Crystal; Space group; System; Theory; Remark; Formation energy with Fermi level at valence band top (charge +1) [eV]; Formation energy with Fermi level at valence band top (charge 0) [eV]
orthorhombic Ca3SiO; Pnma; fluorine on the oxygen site, growth conditions most conducive to defect formation; r²SCAN with HSE06 band edges; further charges may be stable; 0.23; 0.84